Calculated properties

With r²SCAN+U+rVV10, we obtain for Bi10MnTe7 [P-3m1] an exfoliation energy of 27.4 meV/Å² and an exfoliation energy without the dispersion term of 10.6 meV/Å². With r²SCAN+rVV10 with HSE06 band edges, we obtain for the W0.75Mo0.25Se2/ZrNI vdW heterojunction an electron barrier from the lower sheet into the upper of 0.631 eV.